Computed values

Hf1 Pt2 (space group Cmcm, orthorhombic) by r2SCAN -> first-neighbor distance r(Hf–Pt) 2.75 Å